r²SCAN run on V5Ga2Si (I4/mcm) finished: theoretical band gap = 0.00 eV